{"formula": "monoclinic Br6IrPb", "sg": "C2/m", "xc": "r2SCAN+rVV10", "field gradient Vzz (Pb) [×10²¹ V/m²]": -12.7, "field gradient's asymmetry (Pb)": 0.37}
{"formula": "orthorhombic Li2NaO4P", "sg": "Pmn21", "xc": "HSE06", "calculated least direct gap [eV]": 7.42}
{"formula": "monoclinic Cl2OS", "sg": "P21/c", "case": "P = 2 GPa", "xc": "rev-vdW-DF2", "volume [Å³/atom]": 20.1}
{"formula": "monoclinic AuCuS4", "sg": "P2/c", "case": "n-type carriers", "xc": "r2SCAN with spin–orbit coupling", "remark": "The undoped crystal's own electrons and holes change the coefficient by 10 μV/K or more up to 10¹⁸ per cm³ at 300 K, up to 10¹⁹ at 600 K and up to 10²⁰ at 900 K, and the second set's often at heavier doping and lower temperature too. Those values hang on the gap, and on giving electrons and holes the same relaxation time. r2SCAN usually makes a gap too narrow. HSE06 gives these bands a gap of 0.71 eV", "highest power factor over relaxation time (300 K) [×10¹⁰ W/(m K² s)]": 21, "highest power factor over relaxation time (600 K) [×10¹⁰ W/(m K² s)]": 45, "highest power factor over relaxation time (900 K) [×10¹⁰ W/(m K² s)]": 57}
{"formula": "hexagonal Bi2PZr6", "sg": "P-62m", "xc": "r2SCAN", "electron phonon coupling lambda": 0.62, "three lowest branches share of lambda [%]": 21, "superconducting temperature [K]": 2.8, "superconducting temperature anisotropic [K]": 3.0, "superconducting temperature by McMillan's formula [K]": 3.1, "superconducting temperature by Allen and Dynes formula [K]": 3.2}
{"formula": "Rb3Ce(BO3)2", "sg": "P-3m1", "xc": "HSE06", "calculated band gap [eV]": 2.82}
{"formula": "rhombohedral AuClO", "sg": "R-3", "xc": "r2SCAN with spin–orbit coupling", "valence spin splitting [meV]": 0.00, "valence spin splitting coefficient α [eV Å]": 0.00, "conduction spin splitting [meV]": 0.00, "conduction spin splitting coefficient α [eV Å]": 0.00}
{"formula": "cubic Cu3Pr3Sb4", "sg": "I-43d", "xc": "r2SCAN", "electrons per atom (filled shells, Pr 5d)": 2.3, "band centre from the valence band top (filled shells, Pr 5d) [eV]": -2.59, "electrons per atom (filled shells, Cu 3d)": 9.7, "band centre from the valence band top (filled shells, Cu 3d) [eV]": -3.31, "electrons per atom (filled shells, Sb 5s)": 1.6, "band centre from the valence band top (filled shells, Sb 5s) [eV]": -9.37}
{"formula": "tetragonal CsO4Os", "sg": "I41/a", "xc": "r2SCAN", "net moment [μB/atom]": 0.00}
{"formula": "cubic F3InNb", "sg": "Pm-3m", "xc": "vdW-DF3-opt1", "remark": "without LO-TO splitting", "top optical phonon [cm-1]": 425}
{"formula": "orthorhombic Si6Ta2W", "sg": "C222", "xc": "WC", "energy of formation [eV/atom]": -0.47}
{"formula": "trigonal As2MgNi2Pu", "sg": "P-3m1", "xc": "r2SCAN", "sizes of spin moments (with spin-orbit coupling, Pu) [μB]": 4.55}
{"formula": "(01-1) triclinic CoMnO12V4 surface", "sg": "P1", "case": "2 O termination above CoV2, from the bulk band edges", "xc": "r2SCAN+U", "surface ionization energy [eV]": 7.67}
{"formula": "Rb3VO3Se", "sg": "P21/m", "xc": "r2SCAN", "field gradient Vzz (V) [×10²¹ V/m²]": 6.27, "field gradient's asymmetry (V)": 0.07, "quadrupole coupling size (V) [MHz]": 7.88, "highest NQR line (V) [MHz]": 1.69, "field gradient Vzz (Se) [×10²¹ V/m²]": 11.3, "field gradient's asymmetry (Se)": 0.02}
{"formula": "orthorhombic AsCoS", "sg": "Pmn21", "xc": "r2SCAN", "remark": "without LO-TO splitting", "top optical phonon [cm-1]": 391}
{"formula": "tetragonal BaCu2Mg2", "sg": "I4/mmm", "case": "uniaxial [001] strain of -1.5%", "xc": "r2SCAN", "lowest optical phonon at the zone centre (negative if imaginary) [cm⁻¹]": 93.40}